Simulation summary

Formula & Symmetry & Theory & Result \\
\hline
RhIr5Si4 & C2/m, No. 12 & DFT (r2SCAN) & volume of the unit cell (Z = 2) 280.9 Å³ \\
WNa3Cs2As3Se & P21/c, No. 14 & DFT (r2SCAN) & volume of the unit cell (Z = 4) 1310 Å³; volume per atom 32.74 Å³ \\